Computed values

Compound, Space group, System, Functional, Result
C10H8N6Se2Zn, Cmce, "(130) surface, ending in H over HSe, C2H (out of C4H2N), N, C, C2HN (out of C4H2N), H, N, Zn, N and HSe, from the bulk band edges", DFT-HSE06, surface EA 3.51 eV
BaCuScSe3, Cmcm, -, HSE06 with spin–orbit coupling, thermoelectric power of the undoped crystal at 900 K -79 μV/K
Rb(NH3)2I, C2/c, -, r2SCAN+rVV10, electron mass 2° off the c-axis 0.36 m_e; electron effective mass along [010] 0.41 m_e; electron effective mass at 2° from the normal to the bc plane 0.43 m_e
La2NiSnS6, P21/c, -, r2SCAN+rVV10, mean atomic volume 20.6 Å3/atom